Computed values

* K6S2HCl (C2): DFT-PBE volume of the unit cell (20 atoms) 794.0 Å³
* SrMg2H6 (No. 162): PET-MAD-S 1.6 (machine-learned potential) volume of the unit cell (Z = 1) 116.7 Å³
* HfZr3Se8 (Pmmm): SevenNet-l3i5 (machine-learned potential) volume of the unit cell 283.0 Å³, number of formula units Z 1, volume per atom 23.58 Å³
* Li5NBr2 (No. 71): MACE-MPA-0 (machine-learned potential) volume of the unit cell (Z = 2) 277.3 Å³